{"formula": "Ba3Be3AsP2H3", "sg": "R3", "xc": "MACE-MPA-0 (machine-learned potential)", "cell volume V (hexagonal axes) [Å³]": 653.0, "number of atoms in the cell": 36, "volume per atom [Å³]": 18.14}
{"formula": "SrLaTeSe", "sg": "R3m", "xc": "r²SCAN+rVV10", "cell volume V (hexagonal axes) [Å³]": 382.8, "number of formula units Z": 3}
{"formula": "MnBiS2Br", "sg": "C2/m", "xc": "r2SCAN", "remark": "not the ground state", "cell volume V (20 atoms) [Å³]": 477.2}
{"formula": "Pt2PTe3", "sg": "P-3m1", "xc": "r2SCAN", "cell volume V [Å³]": 284.3, "number of formula units Z": 2}